First-principles data

Within r2SCAN + spin-orbit coupling, BeHg3Te4 (space group P-43m) is found to have a valence split off energy of 0.79 eV, a valence spin splitting of 0.00 meV and a conduction spin splitting of 0.00 meV.
IrRb3F6 (space group C2/m) was studied in r2SCAN + spin-orbit coupling, where its valence split off energy equals 0.75 eV, its valence spin splitting equals 0.00 meV, its valence spin splitting coefficient α equals 0.00 eV Å, its conduction spin splitting equals 0.00 meV and its conduction spin splitting coefficient α equals 0.00 eV Å.
Cs3SbTe4 (space group I-43m) was studied in r2SCAN + spin-orbit coupling, where its valence split off energy equals 0.47 eV, its valence spin splitting equals 0.00 meV and its conduction spin splitting equals 0.00 meV.
chalcopyrite InLiSe2 (space group I-42d) was studied in r2SCAN + spin-orbit coupling, where its valence split off energy equals 0.38 eV, its valence spin splitting equals 0.00 meV, its valence spin splitting coefficient α equals 0.08 eV Å and its conduction spin splitting equals 0.00 meV.
cubic antiperovskite Ca3AsN was studied in r2SCAN + spin-orbit coupling, where its valence split off energy equals 0.12 eV, its valence spin splitting equals 0.00 meV, its valence spin splitting coefficient α equals 0.00 eV Å, its conduction spin splitting equals 0.00 meV and its conduction spin splitting coefficient α equals 0.00 eV Å.
Within r2SCAN + spin-orbit coupling, InYSe3 (space group R3m) is found to have a valence split off energy of 0.37 eV, a valence spin splitting of 0.00 meV, a conduction spin splitting of 10 meV and a conduction spin splitting coefficient α of 0.38 eV Å.